[r²SCAN shifted to the HSE06 gap] BaMg5As4 (space group P-3m1): refractive index at 589 nm (across c) = 3.45, refractive index at 589 nm (along c) = 3.83
[DD-RSH-CAM] Lu2NbVO8 (space group I-4m2): computed band gap = 6.6 eV
[r²SCAN+rVV10] Cs3USe4 (space group P2/c): net moment = 0.0 μB per atom
[r²SCAN with HSE06's shift] a-Si0.83Ba0.17O1.83 (remark: a learned potential made the glass): computed Tauc gap = 6.356 eV, refractive index at 633 nm = 1.538
[HSE06] SrMg2P2 (space group I4/mmm): computed band gap = 1.2 eV
[PBEsol] Mo3Ir2Cu3 (space group Amm2): lowest optical phonon at the zone centre (negative if imaginary) = 78.87 cm⁻¹
[r²SCAN+rVV10] CaHI (001) on MoSe2 (0001): work of separation = 0.246 J/m², shortest distance across = 3.87 Å, interface dipole = -0.0309 eV
[r2SCAN] Ba2Pd3Sn (space group R-3m): colour CIELAB (L*) = 71, colour CIELAB (a*) = -1, colour CIELAB (b*) = 2, colour CIELAB (C*) = 2